DFT results

ZrSn2S5Se in Cm, sheet, 1 layer / rVV10 / enthalpy of formation -0.71 eV per atom
MgSiSb$_{2}$ in Pna2$_{1}$, orthorhombic / MACE-MPA-0 (machine-learned potential) / enthalpy of formation -0.04 eV per atom
fergusonite PrNbO$_{4}$ / r²SCAN / enthalpy of formation -3.38 eV per atom
Sr$_{2}$AlPbBi$_{4}$ in Pmma, orthorhombic / MACE-MPA-0 (machine-learned potential) / enthalpy of formation -0.37 eV per atom
ZrSe4 in P-3m1 / r²SCAN+rVV10 / enthalpy of formation -0.69 eV per atom
Ba$_{2}$Pd$_{5}$Pt$_{5}$ in Pmmm, orthorhombic / r²SCAN / enthalpy of formation -0.51 eV per atom
W$_{2}$TiMoS$_{8}$ in P3m1, trigonal / r²SCAN+rVV10 / enthalpy of formation -1.10 eV per atom
Ca$_{2}$Pd$_{2}$Pt$_{4}$P in I4/mmm, tetragonal / r²SCAN / enthalpy of formation -0.85 eV per atom
CuZnRhF$_{6}$ in P4$_{2}$nm, tetragonal / r²SCAN / enthalpy of formation -1.92 eV per atom
Sc$_{4}$SiAsS$_{2}$ in P2/m, monoclinic / r²SCAN / enthalpy of formation -1.67 eV per atom
C$_{14}$H$_{7}$Cl$_{2}$FN$_{2}$O$_{3}$ in P$\bar{1}$, triclinic / r²SCAN+rVV10 / enthalpy of formation -0.22 eV per atom
RbCoMnCl$_{6}$ in P1, triclinic / r²SCAN+U+rVV10 / enthalpy of formation -1.41 eV per atom
CaGaTeO$_{6}$ in P$\bar{3}$1c, trigonal / r²SCAN / enthalpy of formation -1.77 eV per atom
La$_{6}$S$_{5}$ in C2/m, monoclinic / r²SCAN+rVV10 / enthalpy of formation -2.20 eV per atom
V$_{6}$CoAu in Pm$\bar{3}$, cubic / r²SCAN / enthalpy of formation -0.09 eV per atom
LaCo2Al9 in P6/mmm / r²SCAN / enthalpy of formation -0.42 eV per atom
BaBiBS4 in P21/m / r²SCAN / enthalpy of formation -1.06 eV per atom
Rb$_{4}$HClBr$_{2}$ in P2/m, monoclinic / r²SCAN / enthalpy of formation -1.65 eV per atom
Al$_{2}$CS in I$\bar{4}$2d, tetragonal / LDA / enthalpy of formation -0.69 eV per atom
Y$_{3}$MgAg$_{4}$ in P4/mmm, tetragonal / r²SCAN / enthalpy of formation -0.28 eV per atom
Co$_{2}$B$_{6}$O$_{9}$ClF$_{2}$(NO$_{3}$) in R$\bar{3}$, rhombohedral / r²SCAN+U+rVV10 / enthalpy of formation -2.06 eV per atom
AgTaWMo in Cmm2 / r²SCAN / enthalpy of formation 0.27 eV per atom
FeSbO$_{2}$Cl in P1, triclinic / r²SCAN+U+rVV10 / enthalpy of formation -1.41 eV per atom
TaNi$_{2}$Se$_{3}$ in P2$_{1}$/m, monoclinic / r²SCAN+rVV10 / enthalpy of formation -0.60 eV per atom
AgMnSn$_{6}$O$_{16}$ in Pmmm, orthorhombic / r²SCAN / enthalpy of formation -1.57 eV per atom
ThPbS$_{3}$ in P2$_{1}$/m, monoclinic / MACE-MPA-0+D3(BJ) (machine-learned potential) / enthalpy of formation -1.51 eV per atom
Zr$_{2}$CuSn in P4/mmm, tetragonal / r²SCAN / enthalpy of formation -0.32 eV per atom
CaScCu2Ge2 in P-3m1 / LAK / enthalpy of formation -0.53 eV per atom
MnNi in P4/mmm, tetragonal / r²SCAN+rVV10 / enthalpy of formation -0.29 eV per atom
ZrCu$_{2}$Zn$_{3}$ in P6/mmm, hexagonal / r²SCAN / enthalpy of formation -0.24 eV per atom
LiAgSc$_{2}$Te$_{4}$ in I$\bar{4}$, tetragonal / PET-OMAD-S (machine-learned potential) / enthalpy of formation -0.77 eV per atom
TlTiSbO4 in P21/m / r²SCAN+rVV10 / enthalpy of formation -2.07 eV per atom